Computed values

Calculations on a two-dimensional (2D) nanosheet of α-triniobium octabromide (1L) with rVV10 yield a cleavage energy of 0.34 J/m².
With r2SCAN, we obtain for Sr2PdAg3 in Pmm2 a width of hyperbolic range of 0.00 eV and a mean interband ε2 from 800 to 2500 nm of 12.
Calculations on BaTe2O6 in Cmcm (at 300 K) with r2SCAN yield a frequency below which heat is carried in 100 nm grains (50%) of 121 cm-1 and a frequency below which heat is carried in 100 nm grains (90%) of 458 cm-1.
With r2SCAN, we obtain for ordered Nb0.5Ta0.5HfSi2 in Pmmm, #47 a density of states within about 0.2 eV of the Fermi level of 0.419 states/eV per atom.
Calculations on a gallium atom occupying a titanium lattice site (Ga_Ti) in TiSnSe3 in Pnma, #62 with a hydrogen-like model (on r²SCAN's band mass) (remark: a hydrogen-like estimate) yield a defect's deepest level, from the nearer band edge of 0.00 eV and a Ga's acceptor level above the valence-band top of 0.00 eV.
With r²SCAN+rVV10, we obtain for sulvanite-type Cu3TaTe4 (100) deposited on monoclinic Ga2O3 (100) a shortest distance across of 1.95 Å.
Calculations on MnGa6 in P21/m, #11 with r2SCAN yield a net moment of 0.00 μB per atom.
Calculations on MoPt4 in R-3m with HSE06 yield a volume of 15.1 Å³ per atom.
With r2SCAN, we obtain for BaCo2B2 in I4/mmm a resistivity times mean free path along worst axis of 33.9 ×10⁻¹⁶ Ω m².
With r2SCAN, we obtain for ordered MnSb0.75As0.25 in P-6m2, #187 a mean linear thermal expansion at 300 K in the full quasi-harmonic approximation by r2SCAN of 21.7 10⁻⁶/K and a share of the positive part of the expansion at 300 K that modes with a negative Grüneisen parameter cancel, by r2SCAN of 0.00 %.
With HSE06 with spin–orbit coupling, we obtain for the GaAsSb (Sb content 56.25%)/GaSb heterojunction (substrate: GaSb(110)) an electron barrier from the first layer into the second of 0.640 eV, a hole barrier from the first layer into the second of -0.111 eV, a calculated first layer's gap of 0.064 eV and a calculated second layer's gap of 0.593 eV.
With r2SCAN, we obtain for Mn6Co5Zn in Cmmm, #65 an energy of formation of -0.14 eV per atom.